| formula | space group | case | functional | remark | result |
|---|---|---|---|---|---|
| Rb2SnH4 | P2_1/m | - | r²SCAN | - | principal component of the electric field gradient at the tin site -23.5 ×10²¹ V/m²; Sn-site field-gradient asymmetry parameter 0.10 |
| Co2NbIn | P4/mmm | - | r²SCAN | - | cell volume per atom 15 A^3/atom |
| Zn2V3O8 | P1 | at 300 K | r²SCAN+U | - | κL 8.1 W m⁻¹ K⁻¹; lattice thermal conductivity κl in the absence of isotopic disorder 8.1 W m⁻¹ K⁻¹; lattice contribution to the thermal conductivity with 100 nm grains 4.4 W m⁻¹ K⁻¹; lattice thermal diffusivity 2.8 mm²/s; constant-volume heat capacity 2.85 MJ/(m³ K); heat-capacity-weighted anharmonic linewidth (% of frequency) 2.9 |
| ZrGeO4 | P4/nbm | -1% biaxial strain in the (001) plane | r²SCAN | doubtful | hole conductivity effective mass (directional harmonic mean) 2.068 m_e |
| HfTiS4 | P2/m | at 300 K | r²SCAN+rVV10 | - | median vg (heat carriers, lowest-κ direction) 1.8 km s⁻¹; median lifetime of heat-carrying phonons along the direction of lowest thermal conductivity 68 ps |
| Mg3Pd2AuGa3 | P-62m | Cu substituting for Mg, 1 in 9 | GGA-PBEsol | doubtful | substitution energy E_sub 1.1 eV |
| BaSeF6 | R-3m | - | r²SCAN | - | formation energy from the elements -2.6 eV atom⁻¹ |
| Na3TiCl7 | Cm | - | HSE | - | theoretical energy gap 2.6 eV |
| AgBiZnF6 | P-31c | - | r²SCAN + SOC | - | spin splitting of the valence band 0.00 meV; valence-band spin-splitting coefficient α 0.00 eV Å; magnitude of the conduction-band spin splitting 0.00 meV; linear spin-splitting coefficient of the conduction band 0.00 eV Å |
| Mg4NiRh | I422 | - | r²SCAN | - | C11 100 GPa; C12 67.5 GPa; C13 39.6 GPa; C33 124 GPa; C44 31.0 GPa; C66 48.7 GPa |
| Sc3CoRuGa4 | P-6 | - | r²SCAN | - | minimum Ru–Ga interatomic distance 2.59 Å; minimum Co–Ga interatomic distance 2.63 Å; NN Ga–Ga separation 2.64 Å; minimum Sc–Co interatomic distance 2.64 Å |
| rhombohedral BaTiF6(11-20)/hexagonal MoTe2(0001) | - | - | r²SCAN+rVV10 | - | work of interfacial separation 0.230 J m-2; shortest interatomic distance across the interface 3.16 Å; interface dipole potential step ΔV 0.0281 eV |
| Sc3Ag2In3 | P-62m | - | r²SCAN | - | cell volume per atom 21 A^3/atom |
| WTaSe4 | Cmm2 | - | rSCAN | - | DOS within ~0.2 eV of EF 0.438 states/eV per atom |
| NdZnIn | P63/mmc | - | r²SCAN | - | average Bader charge of Nd 1.39 e; average Bader charge of Zn -0.49 e; average Bader charge of In -0.89 e |
| germanium-selenium glass (44 at.% Ge and 56 at.% Se) | - | - | r²SCAN | a learned potential made the glass | DC dielectric constant 16.309 |
| trigonal HfSe2(0001) contacted by hexagonal Ti2AlN(0001) | - | - | r²SCAN+rVV10 with HSE06 band edges | this method failed a lab check: a barrier's change between two metals on one substrate | electron Schottky barrier 0.17 eV; hole Schottky barrier 0.83 eV |
| Sc2TeSe2 | Immm | vacant Sc site, in the growth that favours it most | r²SCAN+rVV10 with HSE06 band edges | - | defect formation energy at the valence band maximum (q = -3) 3.60 eV |
| PaIO6 | R-3 | - | r²SCAN shifted to the HSE06 gap | - | static index of refraction (electronic only) 1.94; optical dielectric constant 3.78; real refractive index (589 nm) 1.99; zero-frequency electronic birefringence Δn(0) 0.002; optical anisotropy Δn (589 nm) 0.001; reciprocal dispersive power 30 |
| film of cubic Ca3BiN(110) on hexagonal LiNbO2(0001) | - | - | r²SCAN+rVV10 with HSE06 band edges | - | Ec(Ca3BiN) - Ec(LiNbO2) -0.747 eV |
| KMnSn3O8 | Cm | - | HSE | - | largest sphere-integrated Mn moment magnitude 3.32 μ_B |
| ordered YAl0.75Ga0.25O3 | P-1 | - | HSE | doubtful: it includes the strain energy of another functional's geometry | formation energy from the elements -3.4 eV atom⁻¹ |
| Rb3PmHo2Se6 | C2/m | - | r²SCAN+rVV10 | - | minimum Ho–Se interatomic distance 2.87 Å; minimum Pm–Se interatomic distance 2.94 Å; minimum Rb–Se interatomic distance 3.37 Å |
| HgZn5Se6 | P1 | substitutional Cu impurity at the Zn site (site 1 of 5), 1 in 20 | r²SCAN | doubtful | substitution energy E_sub 1.8 eV |